Within HISS, Zn₃V₂Nb in C2/m, #12 is found to have a cell volume (12 atoms) of 170.5 Å³.
cubic titanium dihydride was studied in DFT (PBEsol), where its cell volume V equals 83.81 Å³, its number of atoms in the cell equals 12 and its volume per atom equals 6.984 Å³.
BiAgSb₂Te₄ in Fmmm, #69 was studied in DFT (PBEsol), where its cell volume (32 atoms) equals 938.5 Å³.
Within r2SCAN+rVV10, TlPCl₃ in P-1, #2 is found to have a unit cell volume of 314.6 Å³ and a number of atoms in the cell of 10.
L21 SnZrPd₂ was studied in vdW-DF3-opt2, where its cell volume equals 285.8 Å³ and its number of atoms in the cell equals 16.
TiSiO₄ (titanium orthosilicate) in Cmmm, #65 was studied in PBE+U, where its conventional cell volume equals 114.2 Å³ and its number of atoms in the cell equals 12.
Within PBEsol+D3(BJ), CdMg4S4Te in R3m is found to have a cell volume (hexagonal axes) of 733.6 Å³ and a number of atoms in the cell of 30.
SnTh₂ in I4/mcm, #140 was studied in DFT (PBE), where its unit cell volume equals 374.3 Å³ and its number of formula units Z equals 4.
MoWN₂ in Imm2, #44 was studied in DFT (r2SCAN), where its volume of the unit cell equals 81.47 Å³ and its number of formula units Z equals 2.
Within DFT (r2SCAN), SnIn₂AgBa in I4mm, #107 is found to have a cell volume (10 atoms) of 284.9 Å³.
Within PET-OMAD-S (machine-learned potential), SnGe in P2₁/m, #11 is found to have a volume of the conventional unit cell of 341.9 Å³, a number of atoms in the cell of 12 and a volume per atom of 28.49 Å³.
AlScMg₂S₅ in P-3m1, #164 was studied in DFT (r2SCAN), where its unit cell volume equals 363.4 Å³, its number of formula units Z equals 2 and its volume per atom equals 20.19 Å³.